Al$_{5}$HfMn$_{2}$ [I4/mmm] by r2SCAN -> elastic constant (C11) 215 GPa, elastic constant (C12) 43.9 GPa, elastic constant (C13) 55.0 GPa, elastic constant (C33) 198 GPa, elastic constant (C44) 105 GPa, elastic constant (C66) 103 GPa
Cl$_{3}$KMn [Pnma] by r2SCAN+U -> elastic constant (C11) 54.4 GPa, elastic constant (C12) 24.5 GPa, elastic constant (C13) 25.7 GPa, elastic constant (C22) 55.3 GPa, elastic constant (C23) 24.7 GPa, elastic constant (C33) 46.5 GPa
AuGa$_{3}$Ge$_{2}$Y$_{3}$ [P-62m] by r2SCAN -> elastic constant (C11) 88.4 GPa, elastic constant (C12) 87.2 GPa, elastic constant (C13) 59.8 GPa, elastic constant (C33) 163 GPa, elastic constant (C44) 49.4 GPa
AlPt$_{5}$Zn$_{4}$ [P4/mmm] by r2SCAN -> elastic constant (C11) 339 GPa, elastic constant (C12) 104 GPa, elastic constant (C13) 161 GPa, elastic constant (C33) 249 GPa, elastic constant (C44) 80.5 GPa, elastic constant (C66) 62.8 GPa
MgTaPd2 [P4/mmm] by r2SCAN -> elastic constant (C11) 263 GPa, elastic constant (C12) 77.5 GPa, elastic constant (C13) 114 GPa, elastic constant (C33) 191 GPa, elastic constant (C44) 93.1 GPa, elastic constant (C66) 39.9 GPa
L10 CdPt by r2SCAN -> elastic constant (C11) 236 GPa, elastic constant (C12) 95.6 GPa, elastic constant (C13) 141 GPa, elastic constant (C33) 207 GPa, elastic constant (C44) 70.3 GPa, elastic constant (C66) 43.9 GPa
Ag$_{2}$GaZn$_{4}$ [C2/m] by r2SCAN -> elastic constant (C44) 46.3 GPa, elastic constant (C55) 28.9 GPa, elastic constant (C66) 33.0 GPa, elastic constant (C15) -0.4 GPa, elastic constant (C25) 9.7 GPa, elastic constant (C35) -12.9 GPa
IrSbSm [Pnma] by r2SCAN -> elastic constant (C44) 68.8 GPa, elastic constant (C55) 57.6 GPa, elastic constant (C66) 46.2 GPa